According to DFT-PBE, ZrHfO<sub>4</sub> in I-4m2 has a unit-cell volume of 172.9 Å³ and a number of formula units Z of 2. At the DFT (r2SCAN) level, Ba<sub>2</sub>Sr(AsO<sub>4</sub>)<sub>2</sub> in R-3m shows a volume of the unit cell (hexagonal axes, 39 atoms) of 596.7 Å³. According to DFT-PBEsol, SrMgPd in P4/nmm has a unit cell volume of 148.6 Å³, a number of atoms in the cell of 6 and a volume per atom of 24.76 Å³. At the DFT (LDA) level, Sr<sub>6</sub>HfO<sub>8</sub> in Fm-3m shows a volume of the conventional unit cell of 992.4 Å³ and a number of atoms in the cell of 60. At the r2SCAN+SOC level, Zn4ZrBi2As2 in P4/mmm shows a conventional cell volume (Z = 1) of 208.4 Å³. According to r2SCAN+rVV10, Zr<sub>5</sub>Se<sub>8</sub> in Cm has a unit cell volume of 613.1 Å³ and a number of formula units Z of 2. At the r2SCAN+rVV10 level, CaSnSeS in Pmm2 shows a unit cell volume (4 atoms) of 101.2 Å³. At the r2SCAN+rVV10 level, Pb<sub>6</sub>Y<sub>2</sub>HfSn<sub>2</sub>Te<sub>13</sub> in P-1 shows a cell volume V (Z = 1) of 826.6 Å³.